tetragonal AuCr2V3 in P4/mmm by r²SCAN → V 3d contribution to N(EF) in states per eV per V atom 1.01, Cr 3d contribution to N(EF) in states per eV per Cr atom 0.36, Au 5d contribution to N(EF) in states per eV per Au atom 0.14
orthorhombic HfMgTa in Cmme by r²SCAN → Hf 5d contribution to N(EF) in states per eV per Hf atom 1.09, Ta 5d contribution to N(EF) in states per eV per Ta atom 0.99
WFeCo in Imma by r²SCAN → W 5d contribution to N(EF) in states per eV per W atom 1.22, Fe 3d contribution to N(EF) in states per eV per Fe atom 0.79, Co 3d contribution to N(EF) in states per eV per Co atom 1.10
orthorhombic In4Sr in Cmcm by r²SCAN → Sr 4d contribution to N(EF) in states per eV per Sr atom 0.50, In 5s contribution to N(EF) in states per eV per In atom 0.075, In 5p contribution to N(EF) in states per eV per In atom 0.40
orthorhombic PtSnTb in Pnma by r²SCAN → Tb 5d contribution to N(EF) in states per eV per Tb atom 0.58, Pt 5d contribution to N(EF) in states per eV per Pt atom 0.20, Sn 5s contribution to N(EF) in states per eV per Sn atom 0.032, Sn 5p contribution to N(EF) in states per eV per Sn atom 0.38
monoclinic CoLa4Sn2 in P21/m by r²SCAN → La 5d contribution to N(EF) in states per eV per La atom 0.55, La 4f contribution to N(EF) in states per eV per La atom 0.068, Co 3d contribution to N(EF) in states per eV per Co atom 0.30, Sn 5s contribution to N(EF) in states per eV per Sn atom 0.010, Sn 5p contribution to N(EF) in states per eV per Sn atom 0.22
orthorhombic Ni5Sb3Sr in Cmcm by r²SCAN → Sr 4d contribution to N(EF) in states per eV per Sr atom 0.32, Ni 3d contribution to N(EF) in states per eV per Ni atom 0.59, Sb 5s contribution to N(EF) in states per eV per Sb atom 0.034, Sb 5p contribution to N(EF) in states per eV per Sb atom 0.32
Zr3Ni2In3 in P-62m by r²SCAN → Zr 4d contribution to N(EF) in states per eV per Zr atom 0.98, Ni 3d contribution to N(EF) in states per eV per Ni atom 0.57, In 5s contribution to N(EF) in states per eV per In atom 0.027, In 5p contribution to N(EF) in states per eV per In atom 0.21
tetragonal Ga5Pd in I4/mcm by r²SCAN → Pd 4d contribution to N(EF) in states per eV per Pd atom 0.11, Ga 4s contribution to N(EF) in states per eV per Ga atom 0.058, Ga 4p contribution to N(EF) in states per eV per Ga atom 0.15
Mn2PdZn9 in C2/m by r²SCAN → Mn 3d contribution to N(EF) in states per eV per Mn atom 0.79, Pd 4d contribution to N(EF) in states per eV per Pd atom 0.15, Zn 3d contribution to N(EF) in states per eV per Zn atom 0.010
tetragonal Ca2Cu4GeSb3 in P-4m2 by r²SCAN → Ca 3d contribution to N(EF) in states per eV per Ca atom 0.19, Cu 3d contribution to N(EF) in states per eV per Cu atom 0.14, Ge 4s contribution to N(EF) in states per eV per Ge atom 0.080, Ge 4p contribution to N(EF) in states per eV per Ge atom 0.35, Sb 5s contribution to N(EF) in states per eV per Sb atom 0.017, Sb 5p contribution to N(EF) in states per eV per Sb atom 0.43
monoclinic CuPt5Zn6 in P2/m by r²SCAN → Pt 5d contribution to N(EF) in states per eV per Pt atom 0.14, Cu 3d contribution to N(EF) in states per eV per Cu atom 0.059, Zn 3d contribution to N(EF) in states per eV per Zn atom 0.008
tetragonal Cu6GaNi in I4/mmm by r²SCAN → Ni 3d contribution to N(EF) in states per eV per Ni atom 0.49, Cu 3d contribution to N(EF) in states per eV per Cu atom 0.11, Ga 4s contribution to N(EF) in states per eV per Ga atom 0.12, Ga 4p contribution to N(EF) in states per eV per Ga atom 0.32
Mn3Ni20P6 in Fm-3m by r²SCAN → Mn 3d contribution to N(EF) in states per eV per Mn atom 0.12, Ni 3d contribution to N(EF) in states per eV per Ni atom 0.23, P 3p contribution to N(EF) in states per eV per P atom 0.098
trigonal Ag2MgSn2Sr in P-3m1 by r²SCAN → Sr 4d contribution to N(EF) in states per eV per Sr atom 0.48, Ag 4d contribution to N(EF) in states per eV per Ag atom 0.080, Sn 5s contribution to N(EF) in states per eV per Sn atom 0.020, Sn 5p contribution to N(EF) in states per eV per Sn atom 0.81
cubic bismuth iridate in Fd-3m by r²SCAN → Bi 6s contribution to N(EF) in states per eV per Bi atom 0.11, Bi 6p contribution to N(EF) in states per eV per Bi atom 0.049, Ir 5d contribution to N(EF) in states per eV per Ir atom 1.01, O 2p contribution to N(EF) in states per eV per O atom 0.23
monoclinic Ag8Al3 in C2/m by r²SCAN → Ag 4d contribution to N(EF) in states per eV per Ag atom 0.050, Al 3p contribution to N(EF) in states per eV per Al atom 0.48
orthorhombic Ge3Y2Zn in Pnma by r²SCAN → Y 4d contribution to N(EF) in states per eV per Y atom 0.26, Zn 3d contribution to N(EF) in states per eV per Zn atom 0.006, Ge 4s contribution to N(EF) in states per eV per Ge atom 0.009, Ge 4p contribution to N(EF) in states per eV per Ge atom 0.12
orthorhombic Ag2Ge4La3Rh2 in Immm by r²SCAN → La 5d contribution to N(EF) in states per eV per La atom 1.00, La 4f contribution to N(EF) in states per eV per La atom 0.094, Rh 4d contribution to N(EF) in states per eV per Rh atom 0.50, Ag 4d contribution to N(EF) in states per eV per Ag atom 0.068, Ge 4s contribution to N(EF) in states per eV per Ge atom 0.034, Ge 4p contribution to N(EF) in states per eV per Ge atom 0.34
cubic HIn2Ti6 in Fm-3m by r²SCAN → Ti 3d contribution to N(EF) in states per eV per Ti atom 0.97, In 5s contribution to N(EF) in states per eV per In atom 0.011, In 5p contribution to N(EF) in states per eV per In atom 0.26, H 1s contribution to N(EF) in states per eV per H atom 0.004
LaMnAuGe2 in I-4m2 by r²SCAN → La 5d contribution to N(EF) in states per eV per La atom 0.48, La 4f contribution to N(EF) in states per eV per La atom 0.092, Mn 3d contribution to N(EF) in states per eV per Mn atom 0.45, Au 5d contribution to N(EF) in states per eV per Au atom 0.094, Ge 4s contribution to N(EF) in states per eV per Ge atom 0.040, Ge 4p contribution to N(EF) in states per eV per Ge atom 0.21
tetragonal Ge3HfLa2Pt4 in P-4m2 by r²SCAN → La 5d contribution to N(EF) in states per eV per La atom 0.81, La 4f contribution to N(EF) in states per eV per La atom 0.12, Hf 5d contribution to N(EF) in states per eV per Hf atom 1.05, Pt 5d contribution to N(EF) in states per eV per Pt atom 0.34, Ge 4s contribution to N(EF) in states per eV per Ge atom 0.060, Ge 4p contribution to N(EF) in states per eV per Ge atom 0.42
monoclinic N4Sc2TaTi in P2/m by r²SCAN → Sc 3d contribution to N(EF) in states per eV per Sc atom 0.26, Ti 3d contribution to N(EF) in states per eV per Ti atom 1.09, Ta 5d contribution to N(EF) in states per eV per Ta atom 0.68, N 2p contribution to N(EF) in states per eV per N atom 0.10
tetragonal Al4CuNi5 in P4/mmm by r²SCAN → Ni 3d contribution to N(EF) in states per eV per Ni atom 0.48, Cu 3d contribution to N(EF) in states per eV per Cu atom 0.11, Al 3p contribution to N(EF) in states per eV per Al atom 0.23